First-principles data

Within PBEsol+D3(BJ), ZnGePAs (space group P3m1) is found to have a volume of the unit cell (Z = 1) of 82.29 Å³.